rhombohedral gadolinium aluminate (GdAlO$_3$) [R$\bar{3}$c], evaluated at temperature T = 300 K / r²SCAN / phonon frequency at which cumulative κ$_{lat}$ reaches 50% of the total 100 cm^-1 / phonon frequency at which cumulative κ$_{lat}$ reaches 90% of the total 492 cm^-1
Ca2Rh3AuSn4 [P-4m2] / r²SCAN / ⟨q$_{Bader}$⟩(Ca) 1.46 e / ⟨q$_{Bader}$⟩(Rh) -1.03 e / ⟨q$_{Bader}$⟩(Au) -0.93 e / ⟨q$_{Bader}$⟩(Sn) 0.28 e